compound, symmetry, theory, result
tetragonal Bi2YbCaRb2, #115, r²SCAN+rVV10, principal EFG component Vzz at the Rb site 0.17 ×10²¹ V/m²; EFG asymmetry parameter η at the Rb site 0.67; Rb quadrupolar coupling magnitude 0.548 MHz; max. NQR freq. (Rb) 0.294 MHz; principal EFG component Vzz at the Ca site 1.40 ×10²¹ V/m²; EFG asymmetry parameter η at the Ca site 0.00
AsO2, P21/m, r²SCAN+rVV10, Bader volume averaged over As sites 11.2 Å^3; Bader volume averaged over O sites 15.1 Å^3